DFT results

Task: estimate the r²SCAN with HSE06 band edges result for interstitial Cr in monoclinic HfO2 (space group P21/c) (in the growth that favours it most).
Answer: defect formation energy ΔH_D,q (q = 0, E_F = E_V) 4.40 eV, defect formation energy ΔH_D,q (q = -1, E_F = E_V) 9.55 eV and defect formation energy ΔH_D,q (q = -2, E_F = E_V) 14.97 eV

Task: estimate the r²SCAN with HSE06 band edges result for Br on Cl's site in Hg2P3Cl (space group C2/c) (in the growth that favours it most).
Answer: defect formation energy ΔH_D,q (q = 0, E_F = E_V) 0.02 eV

Q: What does r²SCAN+rVV10 with HSE06 band edges give for Cd(i) in orthorhombic ordered Hg0.5Cd0.5S (space group Pna21) (at the chemical potential limit most favorable to the defect) (remark: further charges may be stable)?
A: The defect formation energy ΔH_D,q (q = +2, E_F = E_V) is -0.45 eV, the defect formation energy ΔH_D,q (q = +1, E_F = E_V) is 0.84 eV and the defect formation energy ΔH_D,q (q = 0, E_F = E_V) is 2.16 eV.

Q: What does r²SCAN+rVV10 with HSE06 band edges give for Vac(Zn) in kesterite AgCuZnSnSe4 (at the chemical potential limit most favorable to the defect) (remark: further charges may be stable)?
A: The defect formation energy ΔH_D,q (q = -1, E_F = E_V) is 1.58 eV and the defect formation energy ΔH_D,q (q = -2, E_F = E_V) is 1.84 eV.

Task: estimate the r²SCAN+rVV10 with HSE06 band edges result for Te(Sn) in rhombohedral ordered Sn0.5Ge0.5Te (space group R3m) (at the chemical potential limit most favorable to the defect) (remark: further charges may be stable).
Answer: defect formation energy ΔH_D,q (q = 0, E_F = E_V) 0.17 eV

Task: estimate the r²SCAN+rVV10 with HSE06 band edges result for La(Sr) in orthorhombic Sr3AlP3 (space group Cmce) (Wyckoff position 16g (0.18, 0.18, 0.87), chemical potential limit giving the lowest defect formation energy).
Answer: defect formation energy ΔH_D,q (q = +1, E_F = E_V) -0.81 eV and defect formation energy ΔH_D,q (q = -1, E_F = E_V) 3.00 eV

Task: estimate the r²SCAN with HSE06 band edges result for S on Se's site in PtGeSe (space group Pca21) (in the growth that favours it most).
Answer: defect formation energy ΔH_D,q (q = 0, E_F = E_V) 0.15 eV

Q: What does r²SCAN+rVV10 with HSE06 band edges give for Vac(Se) in trigonal selenium (space group P3121) (at the chemical potential limit most favorable to the defect) (remark: From another starting structure this defect rearranged the whole cell, so a lower form exists, its energies are upper limits, and its levels may be wrong)?
A: The defect formation energy ΔH_D,q (q = +2, E_F = E_V) is 1.24 eV, the defect formation energy ΔH_D,q (q = +1, E_F = E_V) is 1.17 eV, the defect formation energy ΔH_D,q (q = 0, E_F = E_V) is 1.38 eV, the defect formation energy ΔH_D,q (q = -1, E_F = E_V) is 1.88 eV and the defect formation energy ΔH_D,q (q = -2, E_F = E_V) is 2.92 eV.

Task: estimate the r²SCAN with HSE06 band edges result for F(S) in monoclinic Cu2ZnIn2S5 (space group Cm) (Wyckoff position 2a at (0.5, 0, 0.77), chemical potentials most favourable to the defect).
Answer: defect formation energy ΔH_D,q (q = +1, E_F = E_V) 0.32 eV, defect formation energy ΔH_D,q (q = 0, E_F = E_V) 1.46 eV and defect formation energy ΔH_D,q (q = -1, E_F = E_V) 2.77 eV

Task: estimate the r²SCAN with HSE06 band edges result for N(O) in trigonal BaPdTeO6 (space group P312) (equilibrated with the crystal's decomposition phases).
Answer: defect formation energy ΔH_D,q (q = 0, E_F = E_V) 4.18 eV and defect formation energy ΔH_D,q (q = -1, E_F = E_V) 6.74 eV

Q: What does r²SCAN with HSE06 band edges give for Vac(O) in tetragonal barium yttrium tantalate (4e site at (0, 0, 0.26), most favorable growth conditions for the defect) (remark: further charges may be stable)?
A: The defect formation energy ΔH_D,q (q = +2, E_F = E_V) is -6.44 eV, the defect formation energy ΔH_D,q (q = +1, E_F = E_V) is -2.94 eV and the defect formation energy ΔH_D,q (q = 0, E_F = E_V) is 1.37 eV.

Task: estimate the r²SCAN with HSE06 band edges result for Vac(Si) in monoclinic Ba3Si4P6 (space group P21/m) (2e site at (0.83, 0.25, 0.3), most favorable growth conditions for the defect).
Answer: defect formation energy ΔH_D,q (q = +4, E_F = E_V) 1.93 eV, defect formation energy ΔH_D,q (q = +3, E_F = E_V) 1.88 eV, defect formation energy ΔH_D,q (q = +1, E_F = E_V) 2.00 eV, defect formation energy ΔH_D,q (q = 0, E_F = E_V) 2.22 eV and defect formation energy ΔH_D,q (q = -2, E_F = E_V) 4.79 eV